Tl2BaCeSe4 (P2/m) by r²SCAN+rVV10 -> electrons per atom (filled shells, Tl 6s) 1.9, band centre from the valence band top (filled shells, Tl 6s) -4.64 eV, electrons per atom (filled shells, Tl 6p) 1.0, electrons per atom (filled shells, Ba 5p) 6.0, band centre from the valence band top (filled shells, Ba 5p) -12.58 eV, electrons per atom (filled shells, Ce 5d) 2.1